Calculated properties

r²SCAN+rVV10 predicts that FrVTe2 (C2/c) has an energy separation between the spin-up and spin-down valence band maxima of 1.06 eV and an opposite-spin conduction band edge above the CBM of 0.66 eV. r²SCAN+U predicts that Y2CoF8 (C2/m) has an energy separation between the spin-up and spin-down valence band maxima of 0.86 eV and an opposite-spin conduction band edge above the CBM of 1.54 eV. r²SCAN+U predicts that Ra2PtPuO6 (Fm-3m) has an energy separation between the spin-up and spin-down valence band maxima of 0.28 eV and an opposite-spin conduction band edge above the CBM of 0.90 eV. r²SCAN+U gives Na6Ni3MnSb2O12 (P2) an energy separation between the spin-up and spin-down valence band maxima of 1.20 eV and an opposite-spin conduction band edge above the CBM of 0.01 eV. r²SCAN+rVV10 predicts that PuI2Cl6 (C2/c) has an energy separation between the spin-up and spin-down valence band maxima of 0.00 eV and an opposite-spin conduction band edge above the CBM of 1.23 eV. r²SCAN+rVV10 gives K3GdBr6 (C2) an energy separation between the spin-up and spin-down valence band maxima of 0.05 eV and an opposite-spin conduction band edge above the CBM of 1.08 eV. r²SCAN+U gives CuMn4O8 (C2/m) an energy separation between the spin-up and spin-down valence band maxima of 0.98 eV and an opposite-spin conduction band edge above the CBM of 0.94 eV. r2SCAN predicts that Eu(ClO4)3 (P63/m) has an energy separation between the spin-up and spin-down valence band maxima of 0.06 eV and an opposite-spin conduction band edge above the CBM of 4.16 eV. r²SCAN+rVV10 predicts that Cs4La3CeTe8 (R-3m) has an energy separation between the spin-up and spin-down valence band maxima of 0.78 eV and an opposite-spin conduction band edge above the CBM of 0.08 eV. r2SCAN predicts that LaCeO2Te (I4mm) has an energy separation between the spin-up and spin-down valence band maxima of 1.30 eV and an opposite-spin conduction band edge above the CBM of 0.51 eV. r²SCAN+U gives Zn2Mn3O8 (P63mc) an energy separation between the spin-up and spin-down valence band maxima of 0.16 eV and an opposite-spin conduction band edge above the CBM of 0.75 eV. r²SCAN+U predicts that MgZnV2O6 (Cm) has an energy separation between the spin-up and spin-down valence band maxima of 1.57 eV and an opposite-spin conduction band edge above the CBM of 0.72 eV. r²SCAN+U predicts that CsLiUCl5 (C2/c) has an energy separation between the spin-up and spin-down valence band maxima of 3.18 eV and an opposite-spin conduction band edge above the CBM of 0.60 eV. r²SCAN+U gives Li2TlMnCl8 (P-1) an energy separation between the spin-up and spin-down valence band maxima of 0.18 eV and an opposite-spin conduction band edge above the CBM of 1.10 eV. r²SCAN+U gives Cu3Mn3O8 (P43212) an energy separation between the spin-up and spin-down valence band maxima of 0.39 eV and an opposite-spin conduction band edge above the CBM of 1.29 eV. r²SCAN+U+rVV10 gives InCrF4 (C2/m) an energy separation between the spin-up and spin-down valence band maxima of 0.14 eV and an opposite-spin conduction band edge above the CBM of 0.63 eV. r²SCAN+U predicts that Fr2FeF6 (I4/mmm) has an energy separation between the spin-up and spin-down valence band maxima of 1.16 eV and an opposite-spin conduction band edge above the CBM of 1.79 eV. r²SCAN+U predicts that K2NiRhF6 (I4/mmm) has an energy separation between the spin-up and spin-down valence band maxima of 0.28 eV and an opposite-spin conduction band edge above the CBM of 0.70 eV. r²SCAN+U predicts that Mn3Cr3Ti2O16 (P1) has an energy separation between the spin-up and spin-down valence band maxima of 0.88 eV and an opposite-spin conduction band edge above the CBM of 1.55 eV. r²SCAN+rVV10 predicts that CaEuI4 (P2/m) has an energy separation between the spin-up and spin-down valence band maxima of 2.57 eV and an opposite-spin conduction band edge above the CBM of 0.30 eV. r²SCAN+U gives tavorite-type LiCr(PO4)F an energy separation between the spin-up and spin-down valence band maxima of 0.97 eV and an opposite-spin conduction band edge above the CBM of 1.08 eV. r²SCAN+U gives Hg2PuF8 (I-4) an energy separation between the spin-up and spin-down valence band maxima of 0.45 eV and an opposite-spin conduction band edge above the CBM of 0.39 eV. r2SCAN predicts that K3Pt2O4 (Cmcm) has an energy separation between the spin-up and spin-down valence band maxima of 0.11 eV and an opposite-spin conduction band edge above the CBM of 2.65 eV. r²SCAN+rVV10 gives Rb4Y3UTe8 (R-3m) an energy separation between the spin-up and spin-down valence band maxima of 1.28 eV and an opposite-spin conduction band edge above the CBM of 0.10 eV.